Calculated properties

formula	symmetry	system	functional	remark	net magnetic moment [μB per atom]
InSb2Se3	C2/m	-	HSE	-	0.0
PdPtNi6	P-6m2, hexagonal	1/1 superlattice	TASK	-	0.7
YbCo2	I41/amd, tetragonal	-	optB88-vdW	4f moments left out	0.6
MnAmO3	Pnma, orthorhombic	-	r²SCAN+U	-	0.4
Sc3MgCo	P21/m, monoclinic	-	r²SCAN	-	0.2
CoIr2	P-3m1, trigonal	-	r²SCAN	-	0.0
BaRhAsO6	P312	-	HISS	-	0.2
NiV2O6·4H2O	C2/c, monoclinic	-	r²SCAN+U	-	0.0